First-principles data

crystal; space group; functional; result
Ca2NiPt3Sn4; #115; DFT-r2SCAN; "energy above the ground-state hull 79 meV/atom; cohesive energy E_c 4.58 eV/atom; Fermi-level density of states 0.44 per eV per atom; γ_bare 10.4 mJ/(mol K²); density 9.13 g cm⁻³; ΔH_f (incl. SOC) -0.674 eV/atom"
La2Pt4Zn5; #69; DFT-r2SCAN; "energy above the ground-state hull 42 meV/atom; cohesive energy E_c 4.25 eV/atom; Fermi-level density of states 0.37 per eV per atom; γ_bare 9.6 mJ/(mol K²); density 10.98 g cm⁻³; ΔH_f (incl. SOC) -0.782 eV/atom"
TlInH; #1; r²SCAN+rVV10; "energy above the ground-state hull 65 meV/atom; cohesive energy E_c 2.39 eV/atom; Fermi-level density of states 0.23 per eV per atom; γ_bare 1.62 mJ/(mol K²); density 7.49 g cm⁻³; ΔH_f (incl. SOC) 0.064 eV/atom"
ZrSnSe2; #166; r²SCAN+rVV10; "energy above the ground-state hull 142 meV/atom; cohesive energy E_c 4.75 eV/atom; Fermi-level density of states 0.49 per eV per atom; γ_bare 4.60 mJ/(mol K²); density 5.78 g cm⁻³; ΔH_f (incl. SOC) -1.033 eV/atom"
Y2HfAl9; P4/mmm; DFT-r2SCAN; "energy above the ground-state hull 28 meV/atom; cohesive energy E_c 4.34 eV/atom; Fermi-level density of states 0.24 per eV per atom; γ_bare 6.8 mJ/(mol K²); density 4.54 g cm⁻³; ΔH_f (incl. SOC) -0.429 eV/atom"
Ca2La3Mg3; #71; DFT-r2SCAN; "energy above the ground-state hull 48 meV/atom; cohesive energy E_c 2.68 eV/atom; Fermi-level density of states 0.98 per eV per atom; γ_bare 18.48 mJ/(mol K²); density 3.46 g cm⁻³"
PdIn2; #140; DFT-r2SCAN; "energy above the ground-state hull 54 meV/atom; cohesive energy E_c 3.40 eV/atom; Fermi-level density of states 0.38 per eV per atom; γ_bare 2.70 mJ/(mol K²); density 9.07 g cm⁻³"
SrIrIn3Ga; #51; DFT-r2SCAN; "energy above the ground-state hull 67 meV/atom; cohesive energy E_c 3.63 eV/atom; Fermi-level density of states 0.20 per eV per atom; γ_bare 2.82 mJ/(mol K²); density 8.29 g cm⁻³; ΔH_f (incl. SOC) -0.472 eV/atom"
Nb5Pd4As4; #87; DFT-r2SCAN; "energy above the ground-state hull 77 meV/atom; cohesive energy E_c 5.19 eV/atom; Fermi-level density of states 0.41 per eV per atom; γ_bare 12.6 mJ/(mol K²); density 9.39 g cm⁻³"
Ni2ZnAl2; #164; DFT-r2SCAN; "energy above the ground-state hull 99 meV/atom; cohesive energy E_c 4.04 eV/atom; Fermi-level density of states 0.38 per eV per atom; γ_bare 4.55 mJ/(mol K²); density 5.82 g cm⁻³"
ZnAl5S8; #216; DFT-r2SCAN; "energy above the ground-state hull 65 meV/atom; cohesive energy E_c 4.20 eV/atom; Fermi-level density of states 0.17 per eV per atom; γ_bare 5.5 mJ/(mol K²); density 3.01 g cm⁻³"
Y2ScNi9; R-3m; DFT-r2SCAN; "energy above the ground-state hull 47 meV/atom; cohesive energy E_c 4.84 eV/atom; Fermi-level density of states 0.71 per eV per atom; γ_bare 20.0 mJ/(mol K²); density 7.56 g cm⁻³"
TiTaNbPd; #216; DFT-r2SCAN; "energy above the ground-state hull 103 meV/atom; cohesive energy E_c 5.98 eV/atom; Fermi-level density of states 0.48 per eV per atom; γ_bare 4.48 mJ/(mol K²); density 10.76 g cm⁻³; ΔH_f (incl. SOC) -0.185 eV/atom"
Mg4ZnGa5; #123; DFT-r2SCAN; "energy above the ground-state hull 99 meV/atom; cohesive energy E_c 2.31 eV/atom; Fermi-level density of states 0.33 per eV per atom; γ_bare 7.7 mJ/(mol K²); density 4.65 g cm⁻³"
Nb2P; #51; DFT-r2SCAN; "energy above the ground-state hull 0.0 meV/atom; cohesive energy E_c 6.35 eV/atom; Fermi-level density of states 0.41 per eV per atom; γ_bare 2.88 mJ/(mol K²); density 7.51 g cm⁻³"
RuIr; P-6m2; DFT-r2SCAN; "energy above the ground-state hull 21 meV/atom; cohesive energy E_c 6.74 eV/atom; Fermi-level density of states 0.88 per eV per atom; γ_bare 4.14 mJ/(mol K²); density 17.58 g cm⁻³; ΔH_f (incl. SOC) -0.037 eV/atom"